| Compound | Space group | Method | Result |
|---|---|---|---|
| Mg₂Zn₂S₃Se | P3m1 | BLYP+D3 | cell volume V 178.5 Å³; number of atoms in the cell 8 |
| yttrium nickel sulfide Y₄NiS₃ | R-3m | LDA | cell volume (hexagonal axes, Z = 3) 481.9 Å³ |
| Mg₃SiS₂F₆ | P-3m1 | HSE06+D3 | unit cell volume (12 atoms) 158.0 Å³ |
| KFe2P2 | I4/mmm | PBE | volume of the unit cell (10 atoms) 183.4 Å³ |
| rutile-type IrO₂ | - | vdW-DF-C09 | cell volume (6 atoms) 63.54 Å³; volume per atom 10.59 Å³ |
| GaTaCGe | R3m | PBE | unit cell volume (hexagonal axes, Z = 3) 208.1 Å³ |
| In₆P₅As | P3m1 | GFN1-xTB (tight binding) | conventional cell volume 322.5 Å³; number of atoms in the cell 12; volume per atom 26.88 Å³ |
| InAl₃NAs₃ | Pmm2 | GFN1-xTB (tight binding) | cell volume (Z = 1) 158.2 Å³ |
| TiTaAg₂ intermetallic | P2/m | r²SCAN+rVV10 | unit cell volume 67.93 Å³; number of formula units Z 1 |
| Sc₂H₂FBr₃ | P3m1 | r²SCAN+D3(BJ) | cell volume 134.5 Å³; number of formula units Z 1 |
| Heusler Rh₂MnSi | - | r2SCAN | cell volume 210.6 Å³; number of formula units Z 4 |
| Cm₃Pd₂Ga₅Al₄ | Amm2 | r2SCAN | volume of the conventional unit cell (28 atoms) 530.3 Å³; volume per atom 18.94 Å³ |
| Sn₂GeTe₃ | C2/c | r2SCAN | unit-cell volume (24 atoms) 730.5 Å³ |
| yttrium palladium silicide Y₂Pd₅Si₂ | P4/mmm | vdW-DF-cx | unit cell volume (9 atoms) 152.0 Å³ |
| Ag2MnZrSe4 | Fmm2 | PBEsol | volume of the unit cell (Z = 4) 823.1 Å³ |
| GeS | R3m | LDA | unit cell volume (hexagonal axes) 113.6 Å³; number of atoms in the cell 6 |
| Ta₄NbMo₅ intermetallic | P4/mmm | PBEsol | unit cell volume 163.1 Å³; number of atoms in the cell 10; volume per atom 16.31 Å³ |
| cesium yttrium nickel germanide Cs₂YNi₄Ge₄ | I4/mmm | r²SCAN+rVV10 | unit cell volume (Z = 2) 551.8 Å³ |
| alpha-SnO | P4/nmm | rev-vdW-DF2 | volume of the unit cell 71.66 Å³; number of atoms in the cell 4 |
| aragonite-type BaCO₃ | - | r2SCAN | volume of the unit cell (Z = 4) 305.2 Å³ |
| zinc mercury sulfide ZnHgS₂ | Pmn2₁ | PBEsol | conventional cell volume (8 atoms) 176.9 Å³ |
| ZnAl₂SiN₄ | Pmc2₁ | r2SCAN | volume of the unit cell 330.6 Å³; number of atoms in the cell 32 |
| Ti₅Pd intermetallic | Cmmm | r²SCAN+rVV10 | volume of the conventional unit cell (Z = 2) 195.7 Å³ |
| Fe₅Co₃Pt₂ intermetallic | R-3m | PET-OMat-S (machine-learned potential) | volume of the unit cell (hexagonal axes) 380.4 Å³; number of formula units Z 3 |